Computed values

## Mn2FeGaO6 (space group P1), at 600 K
r²SCAN+U results
phononic part of the thermal conductivity: 3.9 W m⁻¹ K⁻¹
isotope-pure lattice thermal conductivity (LTC): 3.9 W m⁻¹ K⁻¹
lattice thermal conductivity at a grain size of 100 nm: 3.3 W m⁻¹ K⁻¹
lattice thermal diffusivity (D_lat): 1.0 mm²/s
C_V: 3.80 MJ/(m³ K)
heat-capacity-weighted anharmonic linewidth (% of frequency): 4.7

## Rb2FeTe2 (space group Ibam)
r²SCAN+rVV10 shifted to the HSE06 gap results
RI (long-wavelength limit): 2.21
optical dielectric constant: 4.87
589 nm refractive index: 2.69
long-wavelength birefringence: 0.393
589 nm birefringence: 1.307
photon energy hν at the 1 per micron onset of direct absorption: 2.27 eV

## zirconium(IV) molybdate (space group Pmn21)
hybrid DFT (HSE06) results
net magnetic moment μ: 0.00 μB/atom

## RuCo2Cr (space group P4/mmm)
DFT (r2SCAN) results
small-sphere absorption in water over the 400–700 nm range: 7.5 μm²/μm³
small-sphere absorption in water over the 700–1350 nm range: 3.1 μm²/μm³

## Ag7CoF12 (space group P-1)
hybrid DFT (HSE06) results
calculated band-gap energy: 0.95 eV

## CoRuS4 (space group P21/c)
DFT (r2SCAN) results
B_0: 141 GPa

## Sr2MnScSe5 (space group Cmc21)
r²SCAN+rVV10 results
product of resistivity and electron mean free path along the least favourable axis: 648 ×10⁻¹⁶ Ω m²
spin polarization of the current: 100 %

## Hf2Rh3 (space group I4/mmm)
DFT (PBEsol) results
average DOS within approximately ±0.2 eV of the Fermi level: 0.592 states/eV per atom